## NiTa8C4S8 (space group P-3m1)
r²SCAN results
B0: 105 GPa

## LaB2O4F (space group Pbca)
r²SCAN results
B0: 85 GPa